Calculated properties

Within r2SCAN+rVV10, a rhombohedral Sb2Te3(0001) slab (outermost layer Te, subsurface Sb) is found to have an E_cleav of 20.3 meV/Å² and a scalar surface stress ½ Tr f (positive if tensile) of 0.3 N/m.